Calculated properties

When rhombohedral Sb4 Te3 in R-3m (at 300 K) is calculated with r2SCAN+rVV10 (remark: metallic, and in good metals electrons carry most of the heat; the lattice part leaves out scattering by electrons, so may be too high), the a-axis phonon thermal conductivity κph is 2.0 W/mK and the lattice thermal conductivity along the b axis is 2.0 W/mK.
We ran r²SCAN on orthorhombic As1 Dy1 Se1 in Pnma (at 300 K) (remark: metallic, and in good metals electrons carry most of the heat; the lattice part leaves out scattering by electrons, so may be too high) and found that its κ_lat is 5.8 W/mK, its isotopically pure lattice thermal conductivity is 6.0 W/mK, its κph with boundary scattering for 100 nm grains is 4.5 W/mK, its thermal diffusivity of the lattice is 3.3 mm²/s, its CV per unit volume is 1.79 MJ/(m³ K) and its specific-heat-weighted anharmonic phonon linewidth in percent of frequency is 0.72.
When Sr3Ga3N5 in P-1 (at 600 K) is calculated with r²SCAN, the κ_lat is 2.0 W/mK, the isotopically pure lattice thermal conductivity is 2.0 W/mK, the κph with boundary scattering for 100 nm grains is 1.6 W/mK, the thermal diffusivity of the lattice is 0.78 mm²/s, the CV per unit volume is 2.55 MJ/(m³ K) and the specific-heat-weighted anharmonic phonon linewidth in percent of frequency is 4.5.
When trigonal Ca1 Mg2 Sb2 in P-3m1 (at 600 K) is calculated with r2SCAN+rVV10, the a-axis phonon thermal conductivity κph is 2.8 W/mK, the lattice thermal conductivity along the b axis is 2.8 W/mK and the lattice thermal conductivity along the c axis is 2.6 W/mK.
When MgAl2TeO6 in C2/c (at 600 K) is calculated with r²SCAN, the κ_lat is 4.8 W/mK, the isotopically pure lattice thermal conductivity is 4.8 W/mK, the κph with boundary scattering for 100 nm grains is 3.6 W/mK, the thermal diffusivity of the lattice is 1.5 mm²/s, the CV per unit volume is 3.24 MJ/(m³ K) and the specific-heat-weighted anharmonic phonon linewidth in percent of frequency is 3.1.
We ran r²SCAN on mazorite (barium phosphate) (at 300 K) and found that its κ_lat is 1.9 W/mK, its isotopically pure lattice thermal conductivity is 1.9 W/mK, its κph with boundary scattering for 100 nm grains is 1.5 W/mK, its thermal diffusivity of the lattice is 0.96 mm²/s, its CV per unit volume is 2.01 MJ/(m³ K) and its specific-heat-weighted anharmonic phonon linewidth in percent of frequency is 2.8.
When Y2MgTe4 in C2/m (at 600 K) is calculated with r2SCAN+rVV10, the κ_lat is 1.2 W/mK, the isotopically pure lattice thermal conductivity is 1.2 W/mK, the κph with boundary scattering for 100 nm grains is 0.97 W/mK, the thermal diffusivity of the lattice is 0.93 mm²/s, the CV per unit volume is 1.28 MJ/(m³ K) and the specific-heat-weighted anharmonic phonon linewidth in percent of frequency is 5.3.
We ran r2SCAN+rVV10 on rhombohedral Nd1 Rb1 Se2 in R-3m (at 300 K) and found that its κ_lat is 3.2 W/mK, its isotopically pure lattice thermal conductivity is 3.3 W/mK, its κph with boundary scattering for 100 nm grains is 2.5 W/mK, its thermal diffusivity of the lattice is 2.6 mm²/s, its CV per unit volume is 1.25 MJ/(m³ K) and its specific-heat-weighted anharmonic phonon linewidth in percent of frequency is 1.2.
When MnCrSb2O8 in Cmmm (at 600 K) is calculated with r2SCAN+U, the κ_lat is 12 W/mK, the isotopically pure lattice thermal conductivity is 12 W/mK, the κph with boundary scattering for 100 nm grains is 8.9 W/mK, the thermal diffusivity of the lattice is 3.6 mm²/s, the CV per unit volume is 3.42 MJ/(m³ K) and the specific-heat-weighted anharmonic phonon linewidth in percent of frequency is 2.2.
When triclinic Cd2 Fe1 Ge1 O4 in P1 (at 300 K) is calculated with r2SCAN+U, the a-axis phonon thermal conductivity κph is 1.3 W/mK, the lattice thermal conductivity along the b axis is 1.3 W/mK and the lattice thermal conductivity along the c axis is 1.2 W/mK.
When monoclinic O2 Sc1 Te1 Y1 in P21/m (at 300 K) is calculated with r²SCAN, the κ_lat is 6.4 W/mK, the isotopically pure lattice thermal conductivity is 6.5 W/mK, the κph with boundary scattering for 100 nm grains is 4.4 W/mK, the thermal diffusivity of the lattice is 3.5 mm²/s, the CV per unit volume is 1.86 MJ/(m³ K) and the specific-heat-weighted anharmonic phonon linewidth in percent of frequency is 1.6.
When orthorhombic Ca3Mn2O7 in Cmc21 (at 300 K) is calculated with r2SCAN+U, the a-axis phonon thermal conductivity κph is 4.3 W/mK, the lattice thermal conductivity along the b axis is 4.7 W/mK and the lattice thermal conductivity along the c axis is 5.0 W/mK.
We ran r²SCAN on monoclinic Fe2 Li1 N3 Sr2 in C2/c (at 300 K) and found that its κ_lat is 5.3 W/mK, its isotopically pure lattice thermal conductivity is 5.4 W/mK, its κph with boundary scattering for 100 nm grains is 3.9 W/mK, its thermal diffusivity of the lattice is 2.4 mm²/s, its CV per unit volume is 2.20 MJ/(m³ K) and its specific-heat-weighted anharmonic phonon linewidth in percent of frequency is 1.6.
When Mn2TiS4 in Imma (at 300 K) is calculated with r²SCAN (remark: metallic, and in good metals electrons carry most of the heat; the lattice part leaves out scattering by electrons, so may be too high), the a-axis phonon thermal conductivity κph is 3.1 W/mK, the lattice thermal conductivity along the b axis is 2.8 W/mK and the lattice thermal conductivity along the c axis is 2.8 W/mK.
We ran r²SCAN on hexagonal I1 O6 Rb1 Sn1 in P6322 (at 300 K) and found that its κ_lat is 4.7 W/mK, its isotopically pure lattice thermal conductivity is 4.8 W/mK, its κph with boundary scattering for 100 nm grains is 3.5 W/mK, its thermal diffusivity of the lattice is 2.6 mm²/s, its CV per unit volume is 1.80 MJ/(m³ K) and its specific-heat-weighted anharmonic phonon linewidth in percent of frequency is 1.3.
When orthorhombic Ca1 Cr1 F7 Sr1 in Pnma (at 300 K) is calculated with r2SCAN+U, the a-axis phonon thermal conductivity κph is 1.2 W/mK, the lattice thermal conductivity along the b axis is 1.3 W/mK and the lattice thermal conductivity along the c axis is 1.6 W/mK.